DFT results

With r2SCAN+rVV10, we obtain for CaMgO2 in R-3m a bulk modulus K of 139 GPa.
With SevenNet-l3i5 (machine-learned potential), we obtain for Co3Ni5Ge4 in P3m1, trigonal a bulk modulus K of 180 GPa.
With r²SCAN, we obtain for Ni2Pt7 in P-31m a bulk modulus K of 247 GPa.
Calculations on Y2Sb in P4/nmm with SevenNet-l3i5 (machine-learned potential) yield a bulk modulus K of 66 GPa.
With PBEsol, we obtain for NiPd2 in Immm, orthorhombic a bulk modulus K of 207 GPa.
Calculations on LaAu3Zn2 in Cmcm, orthorhombic with r²SCAN yield a bulk modulus K of 85 GPa.
With r²SCAN, we obtain for Sc2Rh2O7 in Fd-3m, cubic a bulk modulus K of 222 GPa.
Calculations on LaRh6Ge4 in P-6m2, hexagonal with r²SCAN yield a bulk modulus K of 190 GPa.
With r²SCAN, we obtain for otavite (CdCO3) in R-3c (at 6 GPa) a bulk modulus K of 134 GPa. In the lab, CdCO3 (R-3c) at ambient pressure shows a bulk modulus of 97 GPa.
Calculations on Mg14YSc in P4/mmm, tetragonal with HSE06 yield a bulk modulus K of 39 GPa.
Calculations on Zn2TaN3 in Cmc21, orthorhombic with r2SCAN+rVV10 yield a bulk modulus K of 165 GPa.
Calculations on Tm4BS3 in R-3m, rhombohedral with PBEsol yield a bulk modulus K of 100 GPa.